Within DFT-r2SCAN, monoclinic Al2 Ge3 N4 (P2_1, monoclinic) is found to have a total magnetic moment of 0.00 μB/formula unit.
Within r²SCAN+rVV10, tetragonal CsN3 (I4/mcm) is found to have a total magnetic moment of 0.00 μB/formula unit.